Simulation summary

tetragonal Sc2C in I41/amd, tetragonal by r²SCAN-L (remark: doubtful: it includes the strain energy of another functional's geometry) => energy of formation -0.56 eV/atom
rhombohedral Al7P2As3Sb2 in R3m, rhombohedral, +3% equibiaxial strain in (10-10) by PET-MAD-S 1.6 (machine-learned potential) => volume 25.0 Å³/atom
α-Mg4B2S6O25 by DFT (r2SCAN) => mean phonon frequency (Mg) 312 cm-1, mean phonon frequency (B) 820 cm-1, mean phonon frequency (S) 708 cm-1, mean phonon frequency (O) 544 cm-1
Np2Se5 in P42/nmc by TM => density of states within about 0.4 eV of the Fermi level 0.896 states/eV per atom, spin polarisation near the Fermi level 84.47 %, largest spin moment on one atom 3.369 μB